Simulation summary

## Ca2Sn3O8 [R-3m]
r²SCAN results
net magnetic moment: 0.00 μB per formula unit

## thallium indium disulfide (TlInS2) [I-4m2, No. 119]
r²SCAN results
net magnetic moment: 0.00 μB per formula unit

## Cu4ZnPt3O8 [C2/m, No. 12]
r2SCAN+U results
net magnetic moment: 0.00 μB per formula unit

## Ag2Ni2TiO5 [Pm, No. 6]
r2SCAN+U results
net magnetic moment: 0.00 μB per formula unit

## Rb8Sr8BiV7O32 [P1, No. 1]
r²SCAN results
net magnetic moment: 0.00 μB per formula unit

## Y3InC [Pm-3m]
r²SCAN results
net magnetic moment: 0.00 μB per formula unit

## CuSnP [C2/m, No. 12]
r2SCAN+rVV10 results
net magnetic moment: 0.00 μB per formula unit

## tungsten disilicide (WSi2) [P63/mmc, No. 194]
r2SCAN+D4 results
net magnetic moment: 0.00 μB per formula unit